First-principles data

compound & symmetry & functional & result \\
\hline
Fe$_2$Pt$_5$ & C2/c & r²SCAN & rigidity modulus 67.7 GPa; Young's modulus of elasticity 185 GPa; Poisson's ratio 0.37; density ρ 17.6 g/cm^3; bulk modulus under hydrostatic loading 231 GPa; universal anisotropy index (5G_V/G$_R$ + K$_V$/K$_R$ − 6) 0.66 \\
BaPt2Au & R-3m & r²SCAN & rigidity modulus 27.5 GPa; Young's modulus of elasticity 73.9 GPa; Poisson's ratio 0.34; density ρ 11.8 g/cm^3; bulk modulus under hydrostatic loading 71.5 GPa; universal anisotropy index (5G_V/G$_R$ + K$_V$/K$_R$ − 6) 16 \\
potassium silicide (KSi) & I4$_1$/acd & r²SCAN & rigidity modulus 11.5 GPa; Young's modulus of elasticity 28.7 GPa; Poisson's ratio 0.25; density ρ 1.85 g/cm^3; bulk modulus under hydrostatic loading 18.8 GPa; universal anisotropy index (5G_V/G$_R$ + K$_V$/K$_R$ − 6) 0.06 \\
CuAu$_2$Te$_4$ & C2/m & r²SCAN & rigidity modulus 17.3 GPa; Young's modulus of elasticity 48.2 GPa; Poisson's ratio 0.39; density ρ 9.40 g/cm^3; bulk modulus under hydrostatic loading 72.2 GPa; universal anisotropy index (5G_V/G$_R$ + K$_V$/K$_R$ − 6) 0.22 \\
C$_{11}$H$_{10}$N$_4$O$_3$ & P$\bar{1}$ & r²SCAN+rVV10 & rigidity modulus 7.6 GPa; Young's modulus of elasticity 19.9 GPa; Poisson's ratio 0.32; density ρ 1.58 g/cm^3; bulk modulus under hydrostatic loading 14.7 GPa; universal anisotropy index (5G_V/G$_R$ + K$_V$/K$_R$ − 6) 13 \\
LiNbO3-type LiUO$_3$ & - & r²SCAN & rigidity modulus 59 GPa; Young's modulus of elasticity 147 GPa \\
MgTiB$_4$ & Immm & r²SCAN & rigidity modulus 195 GPa; Young's modulus of elasticity 443 GPa; Poisson's ratio 0.14; density ρ 3.56 g/cm^3; bulk modulus under hydrostatic loading 200 GPa; universal anisotropy index (5G_V/G$_R$ + K$_V$/K$_R$ − 6) 0.30 \\
Ag$_2$Au$_3$Zn$_3$ & Immm & r²SCAN & rigidity modulus 21.9 GPa; Young's modulus of elasticity 62.2 GPa; Poisson's ratio 0.42; density ρ 13 g/cm^3; bulk modulus under hydrostatic loading 126 GPa; universal anisotropy index (5G_V/G$_R$ + K$_V$/K$_R$ − 6) 5.8 \\